Crystal & Space group & System & Method & Remark & Result \\
\hline
CaNpVO$_6$ & No. 15 & - & hybrid DFT (HSE06) & - & theoretical band gap 3.43 eV \\
Ba$_2$CuWO$_6$ & No. 139 & - & hybrid DFT (HSE06) & - & high-frequency relative permittivity 4.56; index of refraction 2.13; optical birefringence 0.118; reflectivity below the band gap 0.131; electronic polarizability α$_e$ 17.5 Å³ per formula unit \\
TaNi$_{12}$Ge$_3$ & No. 123 & - & DFT (r2SCAN) & - & spectral width of the indefinite-permittivity range 0.00 eV; interband ε$_2$ averaged over 800–2500 nm 52 \\
Ca$_2$RhIrSb$_2$ & No. 72 & - & hybrid DFT (HSE06) & - & size of the largest magnetic moment inside any rhodium atomic sphere 0.33 μB \\
CsAsSeS$_5$ & No. 11 & - & r2SCAN+rVV10 & - & magnetization M 0.00 Bohr magnetons per atom \\
MgTaVO$_6$ & No. 8 & - & hybrid DFT (HSE06) & doubtful: it includes the strain energy of another functional's geometry & ΔH$_f$ -2.71 eV atom⁻¹ \\
C24H20BNa & I-42m & - & r2SCAN and r2SCAN+rVV10 & signs depend on the cell's orientation & bare electronic contribution to r$_{63}$ -0.12 pm/V; bare electronic contribution to r$_{41}$ -0.14 pm/V \\
PdV$_2$O$_6$ & No. 15 & electrons in the conduction band & HSE06+SOC & - & absolute Seebeck coefficient S(T = 600 K) at doping level N = 1e+18 cm⁻³ -688 μV K⁻¹; absolute Seebeck coefficient S(T = 600 K) at doping level N = 1e+19 cm⁻³ -490 μV K⁻¹; absolute Seebeck coefficient S(T = 600 K) at doping level N = 1e+20 cm⁻³ -296 μV K⁻¹; absolute Seebeck coefficient S(T = 600 K) at doping level N = 1e+21 cm⁻³ -124 μV K⁻¹ \\